Computed values

crystal; symmetry; functional; result
Cu₄Sc₃Si₄; Immm; r2SCAN meta-GGA; volume of the unit cell (Z = 2) 327.8 Å³
GeTa; Pm; PET-MAD-S 1.6 (machine-learned potential); "volume of the unit cell (Z = 6) 214.1 Å³; volume per atom 17.84 Å³"
α-Bi₂O₅Se; -; rVV10; "volume of the unit cell (64 atoms) 1051 Å³; volume per atom 16.43 Å³"
AsCd₂Fr₄Sb₃Zn₂; Imm2; r2SCAN meta-GGA; "volume of the unit cell (24 atoms) 934.1 Å³; volume per atom 38.92 Å³"
Ag₄O₈SiSnZn₂; P1; r2SCAN meta-GGA; "volume of the unit cell (16 atoms) 222.6 Å³; volume per atom 13.91 Å³"
Ba3GdInS6; R-3c; r2SCAN+rVV10; "volume of the unit cell (hexagonal axes) 1757 Å³; number of atoms in the cell 66; volume per atom 26.62 Å³"
Ti6VBi; Amm2; r2SCAN meta-GGA; volume of the unit cell (Z = 2) 288.0 Å³
ordered Ge₀.₂₅Si₀.₇₅; P2/m; DFT-LDA; volume of the unit cell (8 atoms) 163.5 Å³
SrSnO3; Cmcm; CHGNet 0.3.0+D3(BJ) (machine-learned potential); "volume of the unit cell 268.5 Å³; number of atoms in the cell 20; volume per atom 13.43 Å³"
BeLiPS₄; P4̄2c; r2SCAN+rVV10; volume of the unit cell (Z = 2) 284.1 Å³
Ag₃Au₅Sn; Imm2; r2SCAN+SOC; volume of the unit cell (Z = 2) 322.7 Å³
MoPt₂SSe₄Te; P1; r2SCAN+rVV10; "volume of the unit cell 205.1 Å³; number of formula units Z 1"
Sm; P6₃/mmc; PET-OMat-S (machine-learned potential); "volume of the unit cell 68.53 Å³; number of atoms in the cell 2"
LaS₂Tl; Imma; DFT (PBEsol); "volume of the unit cell (Z = 8) 865.1 Å³; volume per atom 27.03 Å³"
BaLaTi2S5; P4/mmm; DFT (PBEsol); volume of the unit cell (9 atoms) 190.2 Å³
AuCuNi₂Pb₄; P2/m; DFT (PBEsol); volume of the unit cell (Z = 1) 162.1 Å³
As₃Ga₆InSb₄; R3m; DFT (PBEsol); volume of the unit cell (hexagonal axes, Z = 3) 1129 Å³
Br₅KNa₄; R3̄m; r2SCAN+SOC; "volume of the unit cell (hexagonal axes) 842.8 Å³; number of formula units Z 3; volume per atom 28.09 Å³"
AgCa₂Sr; P4mm; r2SCAN meta-GGA; volume of the unit cell (4 atoms) 145.5 Å³
Ba₂Hg₃Tl₃; P6̄m2; r2SCAN meta-GGA; volume of the unit cell (Z = 1) 257.3 Å³
CaCuP; P6₃/mmc; HSE06 hybrid DFT; "volume of the unit cell 111.5 Å³; number of atoms in the cell 6; volume per atom 18.58 Å³"
LaNSc₂; R3̄m; rev-vdW-DF2; "volume of the unit cell (hexagonal axes) 243.2 Å³; number of atoms in the cell 12"
B1 ClLi; -; r2SCAN meta-GGA; "volume of the unit cell 133.1 Å³; number of atoms in the cell 8"
BaMg; P4/mmm; r2SCAN+D4; "volume of the unit cell (2 atoms) 83.11 Å³; volume per atom 41.55 Å³"
AsCrO₅Zn; C2/c; r2SCAN+U; "volume of the unit cell (32 atoms) 383.4 Å³; volume per atom 11.98 Å³"
SnZnSe2; Cm; HSE06 hybrid DFT; volume of the unit cell (16 atoms) 457.3 Å³
Co₄Ga₃V; I4/mmm; DFT (PBEsol); "volume of the unit cell (Z = 2) 183.7 Å³; volume per atom 11.48 Å³"
wurtzite AlP; -; DFT (PBEsol); "volume of the unit cell (Z = 2) 81.73 Å³; volume per atom 20.43 Å³"
Fe₄Ni₅; Immm; DFT (PBEsol); "volume of the unit cell 195.6 Å³; number of atoms in the cell 18"
PtPd2Mg; P4/mmm; vdW-DF3-opt2; "volume of the unit cell 60.91 Å³; number of formula units Z 1"
Hf₂N₄Zr; Fd3̄m; r2SCANh; volume of the unit cell (Z = 8) 744.2 Å³
GeH₂HgO₄; Pmc2₁; MACE-MPA-0 (machine-learned potential); "volume of the unit cell 164.2 Å³; number of formula units Z 2"